Q: What does r2SCAN give for V2NiH6 in P21/m?
A: The unit cell volume (Z = 2) is 118.8 Å³ and the volume per atom is 6.600 Å³.

Q: What does HSE06 give for Mo2IrNi in Pmm2?
A: The unit cell volume is 54.94 Å³, the number of atoms in the cell is 4 and the volume per atom is 13.73 Å³.

Task: estimate the GAM result for SrCo3B in Imma.
Answer: volume of the conventional unit cell 309.0 Å³, number of formula units Z 4 and volume per atom 15.45 Å³

Q: What does PET-OMAD-S (machine-learned potential) give for ordered Hf0.5Ti0.5O2 in I-4m2?
A: The cell volume (12 atoms) is 150.8 Å³ and the volume per atom is 12.56 Å³.